DFT (r2SCAN) run on MoFeP₂ (P6₃/mmc) finished: volume = 13.4 Å³/atom
r²SCAN+rVV10 run on CsDyCdTe₃ (Cmcm) finished: elastic constant (C11) = 51.9 GPa, elastic constant (C12) = 13.5 GPa, elastic constant (C13) = 10.5 GPa, elastic constant (C22) = 27.2 GPa, elastic constant (C23) = 9.6 GPa, elastic constant (C33) = 65.6 GPa